DFT results

Task: estimate the r2SCAN meta-GGA result for Ca3Ni6Pd2Pt (space group R-3m, no. 166).
Answer: Curie temperature 229 K, mean field temperature 315 K, Curie Weiss temperature 315 K and magnon bandwidth 510 meV

Q: What does r2SCAN+U give for Fr2LiMn3F12 (space group R-3)?
A: The Curie temperature is 22 K, the mean field temperature is 40 K, the Curie Weiss temperature is 40 K, the magnon bandwidth is 7.8 meV, the spin wave stiffness is 9.7 meV Å² and the exchange stiffness is 0.16 pJ/m.